Calculated properties

compound  space group  theory  result
cubic CsPbCl3  #221  PBEsol  unit cell volume (Z = 1) 176.3 Å³; volume per atom 35.26 Å³
Au2Ga5  #15  r2SCAN  unit cell volume 497.7 Å³; number of atoms in the cell 28
C4H5NO3  #19  HSE06+D3  unit cell volume 481.0 Å³; number of formula units Z 4
MoRu3  #156  r2SCAN  unit cell volume (16 atoms) 225.5 Å³
KNi2Be4As2  P4/mmm  PBEsol  unit cell volume (Z = 1) 127.3 Å³
ScMnRh2  P4/mmm  optPBE-vdW  unit cell volume (4 atoms) 61.67 Å³
VW2Ni4Pt2  #71  r2SCAN  unit cell volume (Z = 2) 231.8 Å³
Ti8Ru5Ir  P1  PET-OMat-S (machine-learned potential)  unit cell volume 208.9 Å³; number of atoms in the cell 14; volume per atom 14.92 Å³
Nb2CoNi2Si4  P3m1  PET-OMat-S (machine-learned potential)  unit cell volume 132.4 Å³; number of formula units Z 1; volume per atom 14.71 Å³
MgAgPdZn  #47  LDA  unit cell volume 59.25 Å³; number of formula units Z 1
Mo2CrRuN4  #164  MACE-MPA-0 (machine-learned potential)  unit cell volume (Z = 1) 76.36 Å³
Sn2AsS  #166  PBEsol  unit cell volume (hexagonal axes, Z = 3) 279.6 Å³